Calculated properties

HSE06 run on LaZnSbO (P4/nmm) finished: net moment per formula unit = 0.00 μB
LDA (VWN) run on BrOSm (P4/nmm) (remark: other calculations of this phase find no net moment) finished: net moment per formula unit = 5.00 μB